## RbNa2Au3BiSb (R3m)
SevenNet-l3i5+D3(BJ) (machine-learned potential) results
cell volume V (hexagonal axes, 24 atoms): 640.7 Å³

## Ca2LaAgS4 (P2/m)
MACE-MPA-0 (machine-learned potential) results
cell volume (Z = 1): 189.7 Å³